Calculated properties

MgAl2Te4 [I-4]; PET-OMat-S (machine-learned potential); bulk modulus B0: 26 GPa
LaCuSb [P-6m2]; HSE; bulk modulus B0: 76 GPa
Mg2Zn3CdSe4Te2 [Cm]; GGA-PBEsol; bulk modulus B0: 49 GPa
MnCo3 [P4/mmm]; r²SCAN; bulk modulus B0: 175 GPa
hexagonal ReB2; rVV10; bulk modulus B0: 329 GPa; vs measured: bulk modulus = 334 GPa
Na2BF5 [I41/amd]; GGA-PBEsol; bulk modulus B0: 30 GPa
ScIr6Sn [Fm-3m]; r²SCAN; bulk modulus B0: 275 GPa
Mo; PBE+D3; bulk modulus B0: 279 GPa; vs measured: bulk modulus = 261 GPa (293 K)
VCoB4 [R-3m]; r²SCAN; bulk modulus B0: 293 GPa
calcite CaCO3 [R-3c]; r2SCANh, Reuss's bound, as under hydrostatic pressure; bulk modulus B0: 80 GPa; vs measured: bulk modulus = 76.8 GPa (calcite)
CaNi2GeP [I4mm]; r²SCAN; bulk modulus B0: 108 GPa
LaCu2Al10 [Fmmm]; r²SCAN; bulk modulus B0: 89 GPa
CsNdHgPo3 [Cmcm]; r2SCAN+rVV10; bulk modulus B0: 20 GPa
anapaite (Ca2Fe(PO4)2·4H2O); r2SCAN+U; bulk modulus B0: 71 GPa
PbCd3Se3S [Cm]; SevenNet-0+D3(BJ) (machine-learned potential); bulk modulus B0: 39 GPa
PbSiGe6 [I-4]; SevenNet-l3i5 (machine-learned potential); bulk modulus B0: 57 GPa
Mg4Au2Ga5 [P2/m]; r²SCAN; bulk modulus B0: 67 GPa
YZr2Co4Zn [R-3m]; MACE-MPA-0 (machine-learned potential) (remark: doubtful: it relaxed to a cell whose proportions differ from the given one's by over 8%); bulk modulus B0: 117 GPa
Zr6RhIn [R-3]; r²SCAN; bulk modulus B0: 97 GPa
KCaP3O9 [P-6c2]; r²SCAN; bulk modulus B0: 47 GPa
SrAu2GaAl [P4/nmm]; r²SCAN; bulk modulus B0: 78 GPa
ZrTaAl4 [F-43m]; r²SCAN; bulk modulus B0: 140 GPa
Sc2Ta2C3 [C2/m]; r²SCAN; bulk modulus B0: 176 GPa
Sb8Se3 [R-3m]; r2SCAN+rVV10; bulk modulus B0: 38 GPa
Ca2Rh2O7 [Fd-3m]; r²SCAN; bulk modulus B0: 162 GPa
Cs2AgVTeS3 [Cc]; r2SCAN+rVV10; bulk modulus B0: 16 GPa
NbZn2Ga [P4/mmm]; r²SCAN; bulk modulus B0: 140 GPa
MgLa2SiO6 [R-3]; GGA-PBEsol; bulk modulus B0: 178 GPa
MoSiC2 [P63mc]; SevenNet-l3i5 (machine-learned potential); bulk modulus B0: 272 GPa
L12 Pt3Sn [Pm-3m]; r²SCAN; bulk modulus B0: 222 GPa
Ga2SnO4 [Ama2]; r²SCAN; bulk modulus B0: 61 GPa
Mg2TaSe3 [P-3m1]; r²SCAN; bulk modulus B0: 87 GPa